Compound & Space group & Case & Method & Result \\
\hline
Na2Ag2CaCl6 & C2/m & - & hybrid DFT (HSE06) & calculated smallest direct gap 4.77 eV; calculated energy gap including spin-orbit interaction 4.57 eV \\
Y3Sn5Bi2 & Cmmm & - & r²SCAN+rVV10 & B$_{0}$ 63 GPa \\
MgZr2Pt & P4mm & (110) surface, 7.0 Å film & DFT (r2SCAN) & γ$_{surf}$ 1.57 J m-2 \\
Ba$_{2}$Zn$_{2}$In & Immm & - & DFT (r2SCAN) & shear modulus 14.3 GPa; Young's modulus of elasticity 36.5 GPa; lateral contraction ratio ν 0.27; ρ$_{calc}$ 5.45 g/cm³; bulk modulus B 25.7 GPa; A^U 1.7 \\